First-principles data

Ag3F6K (Cmmm, No. 65) by r2SCAN => density 4.78 g/cm³, energy above competing phases 22 meV/atom, cohesive energy 3.11 eV/atom, states at Fermi level 0.14 per eV per atom
Al4AsInPSb3 (P1, No. 1), P1 configuration, 60% heteroatomic pairs by HSE06 => density 4.289 g/cm³, mean distance to the nearest neighbour 2.531 Å, lattice constant a 7.307 Å, lattice constant b 8.478 Å, lattice constant c 9.498 Å
FeO7P2Zn (P1, No. 1) by r2SCAN => density 4.009 g/cm³, mean distance to the nearest neighbour 1.604 Å, lattice constant a 4.527 Å, lattice constant c 5.589 Å, mean distance from Fe to its 6 nearest neighbours 2.184 Å, mean distance from Zn to its 6 nearest neighbours 2.169 Å
HfMoV (Imma, No. 74) by r2SCAN => density 10.61 g/cm³, energy above competing phases -15 meV/atom, cohesive energy 5.70 eV/atom, states at Fermi level 1.11 per eV per atom